Simulation summary

| Crystal | Symmetry | Functional | Remark | Result |
|---|---|---|---|---|
| MnRh2S4 | Fd-3m | r²SCAN | - | unit-cell volume 1004 Å³; number of atoms in the cell 56 |
| Ruddlesden–Popper Li$_{2}$SrNb$_{2}$O$_{7}$ | I4/mmm, no. 139 | GGA-PBE | - | unit-cell volume (Z = 2) 294.3 Å³ |
| Sc2Mg3 | I4/mmm | r²SCAN+rVV10 | - | unit-cell volume (10 atoms) 230.3 Å³; volume per atom 23.03 Å³ |
| Ba$_{2}$RuH$_{6}$ | Fm$\bar{3}$m, no. 225 | revTPSS | - | unit-cell volume (Z = 4) 506.2 Å³; volume per atom 14.06 Å³ |
| HfAuGa | P$\bar{6}$m2, no. 187 | GGA-PBE | - | unit-cell volume 109.7 Å³; number of atoms in the cell 6; volume per atom 18.28 Å³ |
| KLi$_{6}$BiO$_{6}$ | R$\bar{3}$m, no. 166 | r²SCAN | - | unit-cell volume (hexagonal axes, 42 atoms) 444.9 Å³ |
| BaY$_{2}$Se$_{3}$ | C2/m, no. 12 | r²SCAN | - | unit-cell volume (12 atoms) 326.5 Å³ |
| SnNb2O6 | C2/c | optB88-vdW | - | unit-cell volume 475.6 Å³; number of atoms in the cell 36 |
| MoIn$_{2}$SbO$_{8}$ | Cmmm, no. 65 | SevenNet-0 (machine-learned potential) | not the ground state | unit-cell volume (24 atoms) 304.6 Å³ |
| CuAlTe2 | I-42d | CHGNet 0.3.0 (machine-learned potential) | - | unit-cell volume (Z = 4) 447.3 Å³ |
| Nb$_{4}$BC | Fdd2, no. 43 | GGA-PBEsol | - | unit-cell volume 676.6 Å³; number of atoms in the cell 48 |
| SrTi$_{5}$O$_{11}$ | P2$_{1}$/c, no. 14 | r²SCAN | - | unit-cell volume 791.5 Å³; number of formula units Z 4 |
| ZrIrNiAl | F$\bar{4}$3m, no. 216 | GGA-PBEsol | - | unit-cell volume (Z = 4) 238.6 Å³; volume per atom 14.91 Å³ |
| Sr$_{3}$Ag$_{5}$In$_{6}$ | Pmmn, no. 59 | r²SCAN | - | unit-cell volume 695.0 Å³; number of atoms in the cell 28; volume per atom 24.82 Å³ |
| sphalerite-type CdTe | - | DFT-LDA | - | unit-cell volume (8 atoms) 262.1 Å³ |
| Fr$_{3}$CuAg$_{2}$Sb$_{2}$ | C2/m, no. 12 | N12 | - | unit-cell volume (Z = 2) 598.4 Å³; volume per atom 37.40 Å³ |
| NaSc₂S₃ | P6₃/mmc, hexagonal | r²SCAN | - | unit-cell volume (12 atoms) 232.3 Å³; volume per atom 19.36 Å³ |
| BaLa | P$\bar{3}$m1, no. 164 | HSE | - | unit-cell volume (Z = 2) 200.4 Å³ |
| PdPtCu$_{2}$ | Fm$\bar{3}$m, no. 225 | r²SCAN | - | unit-cell volume 213.0 Å³; number of formula units Z 4 |
| AlSbI$_{6}$ | C2/m, no. 12 | r²SCAN+rVV10 | - | unit-cell volume 1350 Å³; number of formula units Z 4 |
| ThRu2P2 | I4/mmm | r²SCAN | - | unit-cell volume 169.8 Å³; number of formula units Z 2 |
| rock-salt LaP | Fm-3m | r²SCAN | - | unit-cell volume 223.9 Å³; number of atoms in the cell 8 |
| MgPb$_{3}$S$_{2}$Se$_{2}$ | R$\bar{3}$m, no. 166 | GGA-PBEsol | - | unit-cell volume (hexagonal axes, Z = 3) 598.3 Å³; volume per atom 24.93 Å³ |
| CsMgSbBr$_{6}$ | P312, no. 149 | BEEF-vdW | - | unit-cell volume (Z = 1) 369.9 Å³; volume per atom 41.10 Å³ |